r2SCAN run on tetragonal Pt₄YSrSi₄ (space group P4mm) finished: shear elastic modulus = 44.8 GPa, Young's modulus of elasticity = 122 GPa, Poisson ratio = 0.36, crystal density = 10 g/cc, incompressibility K = 142 GPa, universal elastic anisotropy (AU) = 2.0
r²SCAN+U shifted to the HSE06 gap run on triclinic SrCaFeP₂O₈ (space group P1̄) finished: direct optical absorption onset E_onset at 1 μm⁻¹ = 4.45 eV, calculated blueshift of the absorption onset from the bandgap = 0.41 eV, direct optical absorption onset E_onset at 10 μm⁻¹ = 6.72 eV, direct optical absorption coefficient α at λ = 589 nm = 0.00 per μm, theoretical maximum power conversion efficiency of a 0.5 μm thick solar cell from direct absorption = 0.0 %
r²SCAN+rVV10 run on Fm-3m Pt(111) on P63mc ZnS(0001)A [4H polytype] (remark: this method failed a lab check: work of separation) finished: work of separation = 2.24 J/m²
r2SCAN run on Mg2Pd5GaSi2 (space group P4/mbm) finished: ⟨V_Bader⟩(Mg) = 6.1 Å³, ⟨V_Bader⟩(Pd) = 20.8 Å³, ⟨V_Bader⟩(Ga) = 13.9 Å³, ⟨V_Bader⟩(Si) = 12.8 Å³
PET-OMat-S (machine-learned potential) run on μ-Ni₇Ta₆ finished: enthalpy of formation = -0.3 eV per atom
PET-OMat-S (machine-learned potential) run on ZrTe (space group P-6m2), +2.4% biaxial strain in the (10-10) plane finished: lowest Γ-point phonon frequency excluding acoustic modes (imaginary reported as negative) = 189.7 cm^-1
r²SCAN+rVV10 run on ZnMnAl4Se8 (space group P-4), (001) surface, ending in half a plane of Al over 2 Se and ZnAl, from the bulk band edges finished: surface electron affinity = 4.6 eV
r²SCAN shifted to the HSE06 gap run on orthorhombic PdTlLiO₄ (space group Imma) finished: calculated blueshift of the absorption onset from the bandgap = 0.70 eV, direct optical absorption onset E_onset at 10 μm⁻¹ = 3.54 eV, direct optical absorption coefficient α at λ = 589 nm = 0.00 per μm, theoretical maximum power conversion efficiency of a 0.5 μm thick solar cell from direct absorption = 2.6 %
r²SCAN+U shifted to the HSE06 gap run on monoclinic NiGdB₅O₁₀ (space group P2₁/c) finished: long-wavelength index of refraction = 1.77, high-frequency dielectric constant ε∞ = 3.12, RI at 589 nm = 1.78, long-wavelength Δn = 0.041, Δn(589 nm) = 0.043, Abbe number Vd = 67
r2SCAN run on trigonal AgAsSeO₆(0001) slab (space group P312), terminated by a half-occupied layer of Ag over 3 O finished: mean tensile surface stress (τ11 + τ22)/2 = -0.4 N/m
r2SCAN run on tetragonal Ga₂CuTi (space group P4/mmm) finished: L* = 75, CIELAB a* = -4, CIELAB b* = 0.00, chroma (C*ab) = 4
HSE06 run on O3-type CrNaO₂ finished: calculated minimum direct band gap = 4.88 eV